First-principles data

L12 ScIr$_3$ by r2SCAN => total spin moment per formula unit 0.00 μB
LaPt2Si2 (P4/nmm) by r2SCAN+rVV10 => total spin moment per formula unit 0.00 μB